First-principles data

Crystal, Space group, Theory, Result
monoclinic PNO4, "P21/c, #14", r2SCAN+rVV10, ΔH_f -1.29 eV atom⁻¹
La6Co13Bi, I4/mcm, r²SCAN, net spin moment 1.01 μB per atom
cubic perovskite CsMgCl3, -, r2SCAN+rVV10, mean atomic volume 25.6 A^3/atom
tetragonal La2Te, "I4/mmm, #139", r2SCAN+rVV10, D_calc 7.07 g cm⁻³; cohesive energy of the solid 4.89 eV atom⁻¹; total DOS at the Fermi energy 0.879 per eV per atom
TlF-I, -, HSE, calculated minimum direct band gap 3.98 eV; calculated E_g (with SOC) 3.65 eV
cubic In2TiF6, "Fm-3m, #225", r2SCAN+rVV10, D_calc 4.31 g cm⁻³; energy relative to competing phases 52 meV/atom; cohesive energy of the solid 4.58 eV atom⁻¹
YRh2, Fd-3m, GGA-PBE, density of states N(E) averaged over approximately E_F ± 0.2 eV 0.554 states/eV per atom
rhombohedral Cd2Zn3S4Te, "R3m, #160", Stillinger-Weber (force field), mean atomic volume 23.3 A^3/atom